compound, symmetry, theory, unit cell volume (Z = 4) [Å³]
AlAsIn₂Sb₂, F222, DFT-PBEsol, 575.5